First-principles data

formula	symmetry	theory	result
Zn6GaAl12	R-3	r2SCAN	elastic stiffness C15 0.8 GPa
NiGaSi	P4/nmm	r2SCAN	CIELAB lightness 67; color coordinate a* 5; CIE 1976 b* coordinate -18; metric chroma C*_ab 19
Np (010) (Pnma) with a Mg (0001) (P63/mmc) overlayer	-	r²SCAN+rVV10	work of separation per unit area 2.06 J/m^2; shortest interatomic distance across the interface 2.96 Å; work function of Mg minus that of Np 0.110 eV
ZrSn3S7Se	P3m1	PET-MAD-S 1.6+D3(BJ) (machine-learned potential)	ΔH_f -0.90 eV/atom